First-principles data

Formula	Space group	Functional	Result
U3AgCs2Se8	Cm, monoclinic	r²SCAN+rVV10	silver 4d density of states at the Fermi energy per eV per silver atom 0.003; uranium 6d density of states at the Fermi energy per eV per uranium atom 0.034; uranium 5f density of states at the Fermi energy per eV per uranium atom 0.51; selenium 4p density of states at the Fermi energy per eV per selenium atom 0.024
Co5MgY2B2	P4/mbm, tetragonal	DFT (r2SCAN)	yttrium 4d density of states at the Fermi energy per eV per yttrium atom 0.44; cobalt 3d density of states at the Fermi energy per eV per cobalt atom 0.53; boron 2p density of states at the Fermi energy per eV per boron atom 0.21
Zn6NiCo	I4/mmm, tetragonal	DFT (r2SCAN)	cobalt 3d density of states at the Fermi energy per eV per cobalt atom 0.54; nickel 3d density of states at the Fermi energy per eV per nickel atom 0.35; zinc 3d density of states at the Fermi energy per eV per zinc atom 0.008
Cu3PtU2Si4	P-4m2, tetragonal	DFT (r2SCAN)	uranium 6d density of states at the Fermi energy per eV per uranium atom 0.31; uranium 5f density of states at the Fermi energy per eV per uranium atom 1.09; platinum 5d density of states at the Fermi energy per eV per platinum atom 0.12; copper 3d density of states at the Fermi energy per eV per copper atom 0.049; silicon 3p density of states at the Fermi energy per eV per silicon atom 0.13
ScAg2Cs3F9	P-3m1, trigonal	DFT (r2SCAN)	silver 4d density of states at the Fermi energy per eV per silver atom 0.94; scandium 3d density of states at the Fermi energy per eV per scandium atom 0.022; fluorine 2p density of states at the Fermi energy per eV per fluorine atom 0.12
Mn3IrSi	P213	DFT (r2SCAN)	manganese 3d density of states at the Fermi energy per eV per manganese atom 0.43; iridium 5d density of states at the Fermi energy per eV per iridium atom 0.22; silicon 3p density of states at the Fermi energy per eV per silicon atom 0.16
In3Co	Pnma, orthorhombic	DFT (r2SCAN)	cobalt 3d density of states at the Fermi energy per eV per cobalt atom 0.78; indium 5s density of states at the Fermi energy per eV per indium atom 0.050; indium 5p density of states at the Fermi energy per eV per indium atom 0.22
IrLa3Ge3	C2/m, monoclinic	DFT (r2SCAN)	lanthanum 5d density of states at the Fermi energy per eV per lanthanum atom 0.70; lanthanum 4f density of states at the Fermi energy per eV per lanthanum atom 0.081; iridium 5d density of states at the Fermi energy per eV per iridium atom 0.67; germanium 4s density of states at the Fermi energy per eV per germanium atom 0.023; germanium 4p density of states at the Fermi energy per eV per germanium atom 0.35
Ti3AuO	Cmcm	DFT (r2SCAN)	titanium 3d density of states at the Fermi energy per eV per titanium atom 0.92; gold 5d density of states at the Fermi energy per eV per gold atom 0.14; oxygen 2p density of states at the Fermi energy per eV per oxygen atom 0.020
AlIrCoSc	F-43m, cubic	DFT (r2SCAN)	scandium 3d density of states at the Fermi energy per eV per scandium atom 0.086; cobalt 3d density of states at the Fermi energy per eV per cobalt atom 0.15; iridium 5d density of states at the Fermi energy per eV per iridium atom 0.078; aluminum 3p density of states at the Fermi energy per eV per aluminum atom 0.036
Cu2Rh5SiB2	P4/mbm, tetragonal	DFT (r2SCAN)	rhodium 4d density of states at the Fermi energy per eV per rhodium atom 0.50; copper 3d density of states at the Fermi energy per eV per copper atom 0.28; silicon 3p density of states at the Fermi energy per eV per silicon atom 0.18; boron 2p density of states at the Fermi energy per eV per boron atom 0.14
Sn3PdY2	Cm, monoclinic	DFT (r2SCAN)	yttrium 4d density of states at the Fermi energy per eV per yttrium atom 0.92; palladium 4d density of states at the Fermi energy per eV per palladium atom 0.23; tin 5s density of states at the Fermi energy per eV per tin atom 0.052; tin 5p density of states at the Fermi energy per eV per tin atom 0.36
In2Pd2Y	P4/nmm, tetragonal	DFT (r2SCAN)	yttrium 4d density of states at the Fermi energy per eV per yttrium atom 0.87; palladium 4d density of states at the Fermi energy per eV per palladium atom 0.21; indium 5s density of states at the Fermi energy per eV per indium atom 0.046; indium 5p density of states at the Fermi energy per eV per indium atom 0.52
InPd6Te2	P-62m, hexagonal	DFT (r2SCAN)	palladium 4d density of states at the Fermi energy per eV per palladium atom 0.27; indium 5s density of states at the Fermi energy per eV per indium atom 0.055; indium 5p density of states at the Fermi energy per eV per indium atom 0.26; tellurium 5s density of states at the Fermi energy per eV per tellurium atom 0.066; tellurium 5p density of states at the Fermi energy per eV per tellurium atom 0.50
Al4Au4Ba	P4_2/nmc, tetragonal	DFT (r2SCAN)	barium 5d density of states at the Fermi energy per eV per barium atom 0.63; gold 5d density of states at the Fermi energy per eV per gold atom 0.084; aluminum 3p density of states at the Fermi energy per eV per aluminum atom 0.46
Sn3Ag2Ca	Immm, orthorhombic	DFT (r2SCAN)	calcium 3d density of states at the Fermi energy per eV per calcium atom 0.36; silver 4d density of states at the Fermi energy per eV per silver atom 0.062; tin 5s density of states at the Fermi energy per eV per tin atom 0.082; tin 5p density of states at the Fermi energy per eV per tin atom 0.43